First-principles data

orthorhombic Ca3Te2Se [Immm] was studied in r²SCAN+rVV10, where its mean Bader basin volume (Ca) equals 14.5 Å³, its mean Bader basin volume (Te) equals 47.6 Å³ and its mean Bader basin volume (Se) equals 40.8 Å³.

La6CoRhIr2 [R3] was studied in r²SCAN, where its volume equals 29 Å³/atom.